crystal; symmetry; case; method; result
InAl3As2P2; P3m1; -1.5% uniaxial strain along [11-20], other dimensions held; hybrid DFT (HSE06); electron effective mass 0.35 m_0
Sr3InO; P63/mmc; -; MACE-MPA-0 (machine-learned potential); "single-crystal elastic constant C44 6.33 GPa; Hill-averaged Poisson ratio 0.322"
Ba2YRuO6; Fm-3m; -; DFT (r2SCAN); "Pugh's ratio B/G 1.78; v_l 6.38 km s⁻¹; transverse speed of sound 3.61 km s⁻¹; v_m 4.02 km s⁻¹; T_D 490 K; lower limit of lattice thermal conductivity 1.3 W/mK"
C₁₇H₁₆INO₂; No. 4; -; r2SCAN+rVV10 shifted to the HSE06 gap; "direct absorption onset at α = 1 μm⁻¹ 3.93 eV; calculated absorption onset energy minus bandgap 0.15 eV; direct absorption onset at α = 10 μm⁻¹ 4.39 eV; α_dir(589 nm) 0.00 per μm; ideal solar cell efficiency for a 0.5 μm thick absorber with direct absorption only 0.1 %"